First-principles data

Formula, Space group, Theory, Result
Nb₃S₈V, "R3̄m, rhombohedral", r2SCAN+rVV10, "electrons per atom (filled shells, Nb 4d) 3.9; electrons per atom (filled shells, V 3d) 3.7; band centre from the Fermi level (filled shells, V 3d) -2.22 eV; electrons per atom (filled shells, S 3p) 4.4; band centre from the Fermi level (filled shells, S 3p) -3.46 eV"
La₂Pt₅Si, "Imm2, orthorhombic", r2SCAN, "electrons per atom (filled shells, Si 3p) 2.8; band centre from the Fermi level (filled shells, Si 3p) -4.36 eV"
CaLa₄Te₈Y₃, "R3̄m, rhombohedral", r2SCAN+rVV10, "electrons per atom (filled shells, Te 5p) 4.5; band centre from the Fermi level (filled shells, Te 5p) -4.24 eV"
PrPt, Pnma, r2SCAN, "electrons per atom (filled shells, Pr 5d) 2.1; band centre from the Fermi level (filled shells, Pr 5d) -2.64 eV; electrons per atom (filled shells, Pt 5d) 9.0; band centre from the Fermi level (filled shells, Pt 5d) -3.26 eV"
Hf2ZrNi4Bi2Sb2, I-42m, r2SCAN, "electrons per atom (filled shells, Hf 5d) 3.1; band centre from the valence band top (filled shells, Hf 5d) -2.46 eV; electrons per atom (filled shells, Zr 4d) 3.2; band centre from the valence band top (filled shells, Zr 4d) -2.20 eV; electrons per atom (filled shells, Ni 3d) 8.9; band centre from the valence band top (filled shells, Ni 3d) -1.96 eV"
AlGaV, "Cmmm, orthorhombic", r2SCAN, "electrons per atom (filled shells, V 3d) 4.0; band centre from the Fermi level (filled shells, V 3d) -1.59 eV; electrons per atom (filled shells, Ga 4s) 1.1; band centre from the Fermi level (filled shells, Ga 4s) -6.72 eV; electrons per atom (filled shells, Ga 4p) 2.3; band centre from the Fermi level (filled shells, Ga 4p) -3.38 eV"
HfPSbTi, "P3̄m1, trigonal", r2SCAN, "electrons per atom (filled shells, Sb 5p) 3.6; band centre from the Fermi level (filled shells, Sb 5p) -3.12 eV; electrons per atom (filled shells, P 3p) 3.8; band centre from the Fermi level (filled shells, P 3p) -4.28 eV"
CoPt₂Rb₂S₄, "C2/m, monoclinic", r2SCAN+rVV10, "electrons per atom (filled shells, Rb 4p) 6.0; band centre from the valence band top (filled shells, Rb 4p) -11.78 eV; electrons per atom (filled shells, Co 3d) 7.7; band centre from the valence band top (filled shells, Co 3d) -1.83 eV; electrons per atom (filled shells, Pt 5d) 8.7; band centre from the valence band top (filled shells, Pt 5d) -3.39 eV"
CdCl₉Cs₃Hg₂, "P3̄m1, trigonal", r2SCAN+rVV10, "electrons per atom (filled shells, Cl 3p) 5.7; band centre from the valence band top (filled shells, Cl 3p) -1.77 eV"
AgCaGe₂, "P2₁/m, monoclinic", r2SCAN, "electrons per atom (filled shells, Ag 4d) 9.8; band centre from the Fermi level (filled shells, Ag 4d) -5.23 eV; electrons per atom (filled shells, Ge 4s) 1.5; band centre from the Fermi level (filled shells, Ge 4s) -8.79 eV; electrons per atom (filled shells, Ge 4p) 3.3; band centre from the Fermi level (filled shells, Ge 4p) -3.03 eV"
Cu₂MgRh₄S₈, "R3̄m, rhombohedral", r2SCAN, "electrons per atom (filled shells, Cu 3d) 9.7; band centre from the valence band top (filled shells, Cu 3d) -2.30 eV; electrons per atom (filled shells, Rh 4d) 7.8; band centre from the valence band top (filled shells, Rh 4d) -2.76 eV; electrons per atom (filled shells, S 3p) 4.6; band centre from the valence band top (filled shells, S 3p) -4.05 eV"
CNb₃P, "Cmcm, orthorhombic", r2SCAN, "electrons per atom (filled shells, Nb 4d) 4.2; band centre from the Fermi level (filled shells, Nb 4d) -3.30 eV; electrons per atom (filled shells, C 2p) 3.2; band centre from the Fermi level (filled shells, C 2p) -4.49 eV; electrons per atom (filled shells, P 3p) 3.5; band centre from the Fermi level (filled shells, P 3p) -5.15 eV"